Calculated properties

CeFe2TiO6 in P21/c, 57Fe Mössbauer spectrum / DFT (r2SCAN) / Fe isomer shift relative to α-Fe 0.91 mm/s / quadrupole splitting ΔEQ of Fe 1.76 mm/s / Vzz at the Fe nucleus 10.4 ×10²¹ V/m² / η of the EFG at Fe 0.28 / m_spin(Fe, atomic sphere) 3.37 μB
Rb2FeGaSe4 in Fddd, 57Fe Mössbauer spectrum / r2SCAN+rVV10 / Fe isomer shift relative to α-Fe 0.27 mm/s / quadrupole splitting ΔEQ of Fe -0.16 mm/s / Vzz at the Fe nucleus -0.86 ×10²¹ V/m² / η of the EFG at Fe 0.90 / m_spin(Fe, atomic sphere) 3.59 μB
Fe2PtI8 in C2/m, Fe-57 Mossbauer data / r2SCAN+rVV10 / Fe isomer shift relative to α-Fe 0.31 mm/s / quadrupole splitting ΔEQ of Fe 1.07 mm/s / Vzz at the Fe nucleus 5.67 ×10²¹ V/m² / η of the EFG at Fe 0.94 / m_spin(Fe, atomic sphere) 3.66 μB
VFeBeGa in F-43m, Fe-57 Mossbauer data / DFT (r2SCAN) / Fe isomer shift relative to α-Fe -0.05 mm/s / quadrupole splitting ΔEQ of Fe -0.02 mm/s / Vzz at the Fe nucleus -0.13 ×10²¹ V/m² / η of the EFG at Fe 0.00